Simulation summary

Q: What does r²SCAN+rVV10 give for rhombohedral Fe$_3$InO$_6$ [R3, #146] (remark: another spin order may be lower)?
A: The total magnetic moment is 5.0 μB/formula unit.

Task: estimate the HSE result for tetragonal HgMgSe$_2$ [I-42d, #122].
Answer: total spin moment 0.00 μB/formula unit

Task: estimate the r²SCAN result for cubic NbTa$_6$Sb [Pm-3, #200].
Answer: magnetic moment 0.00 μB/formula unit

Q: What does HLE17 give for trigonal PtSnV$_2$S$_8$ [P3m1, #156] (remark: another spin order may be lower)?
A: The magnetic moment per formula unit is 2.00 μB.